Simulation summary

1. Ti₄ON in Cmmm, orthorhombic: DFT-r2SCAN total spin moment 0.00 μB per formula unit
2. CrSc₆La₁₇O₃₆ in P1, triclinic: DFT-r2SCAN (remark: the magnetic order is undecided) total spin moment 3.0 μB per formula unit
3. Re3Fe3Pd2 in Amm2: DFT-PBE (remark: another spin order may be lower) total spin moment 4.18 μB per formula unit
4. Ni₅MnP in P4/mmm, tetragonal: DFT-r2SCAN total spin moment 4.49 μB per formula unit
5. NiSc₆Si₂ in P6̄2m, hexagonal: DFT-PBE total spin moment 2.56 μB per formula unit
6. GdKRb₂Cl₆ in Fm3̄m, cubic: r2SCAN+rVV10 total spin moment 7.0 μB per formula unit
7. Ru₃CoEu₂Si₄ in C222, orthorhombic: DFT-PBEsol (remark: another spin order may be lower) total spin moment 13.53 μB per formula unit
8. Ag3Cu3P2S8 in P1: DFT-r2SCAN total spin moment 0.00 μB per formula unit
9. carbon dioxide in R3̄m, rhombohedral: r2SCAN+rVV10 total spin moment 0.00 μB per formula unit
10. B2 zirconium cobalt in Pm3̄m, cubic: DFT-HSE06 total spin moment 0.99 μB per formula unit
11. SnPbS₂ in Pmn2₁, orthorhombic: r2SCAN+rVV10 total spin moment 0.00 μB per formula unit
12. Ta4FeCu3 in Pmmm: WC (remark: another spin order may be lower) total spin moment 0.99 μB per formula unit
13. GaFe₂ in I4/mmm, tetragonal: DFT-r2SCAN total spin moment 5.0 μB per formula unit
14. VCr₇Sr₁₆Sb₈O₄₈ in I4/m, tetragonal: r2SCAN+U total spin moment 1.00 μB per formula unit
15. Fe₃La₂ in P3̄m1, trigonal: PBEsol+SOC (remark: other calculations of this phase find no net moment) total spin moment 3.81 μB per formula unit
16. TaNaSiO₅ in C2/c, monoclinic: HSE06+D3 total spin moment 0.00 μB per formula unit
17. CrC₂ in P6/mmm, hexagonal: DFT (LDA) (remark: not the ground state; doubtful: it relaxed to a cell whose proportions differ from the given one's by over 8%) total spin moment 0.00 μB per formula unit
18. NaGaTeO5 in C2/c: r2SCANh total spin moment 0.00 μB per formula unit
19. Fe2RhCo in Cmcm: DFT-PBE (remark: another spin order may be lower) total spin moment 8.57 μB per formula unit
20. AlNi₂Lu in F4̄3m, cubic: DFT-r2SCAN total spin moment 0.00 μB per formula unit
21. Yb6Mn23 in Fm-3m: DFT-r2SCAN total spin moment 31.08 μB per formula unit
22. YZnAl in C2/m: DFT-r2SCAN total spin moment 0.30 μB per formula unit
23. LaK₃F₆ in Ia3̄, cubic: r2SCAN+rVV10 total spin moment 0.00 μB per formula unit
24. VKTeO₆ in Cc, monoclinic: r2SCAN+U total spin moment 0.00 μB per formula unit